Calculated properties

DFT-r2SCAN predicts that Hg2SSe (I4_1/amd) has a unit cell volume (16 atoms) of 359.5 Å³. vdW-DF3-opt2 gives PbSnSe2 (lead tin selenide) (Amm2) a unit cell volume of 219.9 Å³ and a number of formula units Z of 2. DFT-PBE gives Sr2PbTiO6 (strontium lead titanium oxide) (P4/mmm) a unit cell volume of 139.9 Å³, a number of atoms in the cell of 10 and a volume per atom of 13.99 Å³. DFT-r2SCAN predicts that NbMoTi2O8 (niobium molybdenum titanium oxide) (C222) has a unit cell volume of 295.7 Å³ and a number of formula units Z of 2. SevenNet-0 (machine-learned potential) predicts that SrNiSn intermetallic (C2/m) has a unit cell volume (Z = 4) of 301.0 Å³. DFT-HSE06 predicts that La2NiP2 (lanthanum nickel phosphide) (I4/mmm) has a unit cell volume of 248.6 Å³ and a number of formula units Z of 2. DFT-HSE06 gives Li2CuAs (lithium copper arsenide) (F-43m) a unit cell volume of 211.8 Å³ and a number of formula units Z of 4. GFN1-xTB (tight binding) predicts that GaAl3PAs3 (P3m1) has a unit cell volume of 176.3 Å³, a number of formula units Z of 1 and a volume per atom of 22.03 Å³. DFT-r2SCAN gives SrPdGe3 (strontium palladium germanide) (Fmm2) a unit cell volume of 413.5 Å³, a number of formula units Z of 4 and a volume per atom of 20.67 Å³. PET-OMAD-S (machine-learned potential) gives Sn4Zn2S3Se3 (P3m1) a unit cell volume of 345.3 Å³, a number of formula units Z of 1 and a volume per atom of 28.78 Å³. DFT-HSE06 gives Y2NCl3 (P2_1/m) a unit cell volume of 269.8 Å³, a number of formula units Z of 2 and a volume per atom of 22.48 Å³. DFT-r2SCAN gives MgZnO2 (P-4m2) a unit cell volume (4 atoms) of 47.21 Å³ and a volume per atom of 11.80 Å³. DFT-r2SCAN predicts that La3Ga2Ge4 (lanthanum gallium germanide) (C2/m) has a unit cell volume (18 atoms) of 428.5 Å³. r2SCAN+U predicts that Li2CuNiF6 (P21/c) has a unit cell volume (20 atoms) of 200.6 Å³. DFT-r2SCAN gives cubic Gd2O3 a unit cell volume (Z = 16) of 1260 Å³ and a volume per atom of 15.75 Å³. rVV10 gives CuOF (Pna2_1) (remark: doubtful) a unit cell volume of 569.3 Å³ and a number of atoms in the cell of 48. PBE+D3(BJ) predicts that α-Sn has a unit cell volume (8 atoms) of 284.0 Å³. DFT-r2SCAN gives Zr2GaBi3 (P-4m2) a unit cell volume (6 atoms) of 147.0 Å³ and a volume per atom of 24.50 Å³. DFT-PBEsol predicts that Na3LiCl4 (sodium lithium chloride) (P-43m) has a unit cell volume of 215.4 Å³, a number of atoms in the cell of 8 and a volume per atom of 26.92 Å³. AM05 predicts that ZnCd4S4Te (I-4m2) (remark: doubtful: the pseudopotential, basis or grid may have caused an error) has a unit cell volume (20 atoms) of 521.2 Å³ and a volume per atom of 26.06 Å³. PET-OMat-S (machine-learned potential) gives CsNa2CuS2 (cesium sodium copper sulfide) (I4/mmm) a unit cell volume of 342.3 Å³ and a number of formula units Z of 2. DFT-HSE06 gives Pt2CuIn (P4/mmm) a unit cell volume of 61.88 Å³, a number of formula units Z of 1 and a volume per atom of 15.47 Å³. DFT-r2SCAN gives Zr6RhSn intermetallic (Pm-3) a unit cell volume of 168.5 Å³ and a number of formula units Z of 1. SevenNet-l3i5 (machine-learned potential) predicts that La9Ga4 intermetallic (I4/m) has a unit cell volume of 809.7 Å³, a number of atoms in the cell of 26 and a volume per atom of 31.14 Å³. DFT-r2SCAN gives Hf2ON2 (Immm) a unit cell volume (10 atoms) of 135.6 Å³. DFT-r2SCAN gives chalcopyrite BeSiN2 (I-42d) a unit cell volume (16 atoms) of 133.4 Å³. MACE-MPA-0 (machine-learned potential) predicts that Cu2B2S2TeSe (C2) has a unit cell volume of 271.8 Å³ and a number of formula units Z of 2. DFT-PBEsol gives CdSnHg2Te2S2 (P4/mmm) a unit cell volume (Z = 1) of 198.7 Å³. DFT-PBEsol predicts that RbAsF6 (R-3) has a unit cell volume (hexagonal axes, 24 atoms) of 370.6 Å³. PET-OMat-S+D3(BJ) (machine-learned potential) predicts that Cs2Na3Br5 (cesium sodium bromide) (C2/m) has a unit cell volume of 688.5 Å³ and a number of formula units Z of 2. PET-OMat-S (machine-learned potential) predicts that Ag2SiSe2Te (Cmc21) has a unit cell volume of 658.6 Å³ and a number of atoms in the cell of 24. DFT-PBE gives Mn3Co3Ni4 (P4mm) a unit cell volume of 109.8 Å³ and a number of formula units Z of 1.